First-principles data

compound, symmetry, functional, G [GPa], E [GPa], Poisson's coefficient ν, density [g/cm³], incompressibility K [GPa], universal anisotropy index A^U
Sr2ZnGe3, P6_3/mmc, r2SCAN meta-GGA, 35.8, 87.3, 0.22, 5.11, 50.4, 0.16